Calculated properties

With PBE, we obtain for ZrTiN₂ (R3̄m) a volume of the unit cell (hexagonal axes) of 130.5 Å³ and a number of formula units Z of 3.
Calculations on RhVO4 (I41md) with r2SCAN+rVV10 yield a cell volume V (24 atoms) of 241.2 Å³.
With r²SCAN, we obtain for Gd₂NF₃ (Pmc2₁) a cell volume V of 163.1 Å³ and a number of formula units Z of 2.
Calculations on Lu₃N₂ (R3̄m) with PBEsol yield a volume of the conventional unit cell (hexagonal axes) of 242.2 Å³ and a number of atoms in the cell of 15.
Calculations on Ag18MnN6Se5O18 (P1) with r²SCAN yield a unit cell volume of 706.1 Å³, a number of atoms in the cell of 48 and a volume per atom of 14.71 Å³.
With r2SCAN+D3(BJ), we obtain for Hf₂ZrSTeSe₄ (Cm) a unit cell volume of 466.8 Å³ and a number of formula units Z of 2.
With MACE-MPA-0+D3(BJ) (machine-learned potential), we obtain for Zn₂WO₄ (C2/c) a conventional cell volume (Z = 4) of 383.6 Å³.
Calculations on SnP (I4/mmm) with r²SCAN yield a unit cell volume (8 atoms) of 186.7 Å³ and a volume per atom of 23.34 Å³.
Calculations on Ti₅Si₄ (Pnma) with r²SCAN yield a cell volume V (Z = 4) of 542.9 Å³.
With r2SCAN+D3(BJ), we obtain for BaSrLaTaO₆ (Cm) a unit cell volume of 310.8 Å³ and a number of atoms in the cell of 20.
Calculations on Bi₄AsTe₃SeBr (Cm) with PBEsol+D3(BJ) yield a unit cell volume (20 atoms) of 604.0 Å³.
Calculations on Hf3NbFe8 (R3m) with r²SCAN yield a unit cell volume (hexagonal axes) of 513.7 Å³ and a number of atoms in the cell of 36.